DFT results

With r2SCAN+U, we obtain for Li₄Fe₂O₅ (#65) an electron effective mass mn* (density of states) of 16 m0, a Nc at room temperature of 1.6e+21 per cm³, an energy separation to the next conduction band of the same spin of 0.08 eV, a hole effective mass mh* of 0.79 m0, a hole density-of-states effective mass of 2.7 m0 and a Nv at room temperature of 1.1e+20 per cm³. With r2SCAN meta-GGA, we obtain for HfPtAu (P4/nmm) a B0 of 187 GPa.